DFT results

We ran DFT-r2SCAN on the (111) surface of VW3 (Fm-3m) (ending in half a plane of V over W) and found that its E_vac − EF is 4.00 eV. We ran MS-B86bl on Al4YMg(100) surface (Immm) (4.5 Å thin film) and found that its E_vac − EF is 4.00 eV.